DFT results

## Ga4PAsSb2 (space group R3m, rhombohedral)
SevenNet-l3i5 (machine-learned potential) results
lowest optical phonon at the zone centre (negative if imaginary): 40.20 cm⁻¹

## LiMgLaPd2 (space group I-4m2), +0.8% uniaxial strain along [100]
r²SCAN results
lowest optical phonon at the zone centre (negative if imaginary): 80.38 cm⁻¹

## Cu3AsS4 (space group P-43m), +1.6% biaxial strain in the (001) plane
PET-OMAD-S (machine-learned potential) results
lowest optical phonon at the zone centre (negative if imaginary): 74.11 cm⁻¹

## SnGeSSe3 (space group P3m1, trigonal)
r2SCAN+D3(BJ) results
lowest optical phonon at the zone centre (negative if imaginary): 24.09 cm⁻¹

## PbSnIn2 (space group I-4m2, tetragonal)
LDA results
lowest optical phonon at the zone centre (negative if imaginary): 56.07 cm⁻¹

## In2Ga2N3Sb (space group R3m), at 16 GPa
r²SCAN results
remark: doubtful: the cell may not be fully relaxed
lowest optical phonon at the zone centre (negative if imaginary): 26.37 cm⁻¹

## cubic antiperovskite Ca3GeO (space group Pm-3m, cubic), at 2 GPa
MACE-MPA-0 (machine-learned potential) results
lowest optical phonon at the zone centre (negative if imaginary): 106.1 cm⁻¹

## Al3CuAs2Te2 (space group P-4m2, tetragonal)
BEEF-vdW results
lowest optical phonon at the zone centre (negative if imaginary): 50.12 cm⁻¹

## Cs2AsOF5 (space group I4mm)
MACE-MPA-0 (machine-learned potential) results
lowest optical phonon at the zone centre (negative if imaginary): 46.32 cm⁻¹

## Sn2Si3C4Ge (space group I-4m2, tetragonal)
HSE06 results
lowest optical phonon at the zone centre (negative if imaginary): 99.06 cm⁻¹

## ScPt2In (space group P63/mmc)
PBEsol results
lowest optical phonon at the zone centre (negative if imaginary): 45.08 cm⁻¹
resistivity from phonons at 300 K (in the basal plane): 21.49 μΩ cm
resistivity from phonons at 300 K (along c): 31.55 μΩ cm
electron-phonon coupling constant λ: 0.430
electrons' mean free path at 300 K: 6.149 nm

## ZnCd2MgSO3 (space group Pm, monoclinic)
r²SCAN results
lowest optical phonon at the zone centre (negative if imaginary): 63.17 cm⁻¹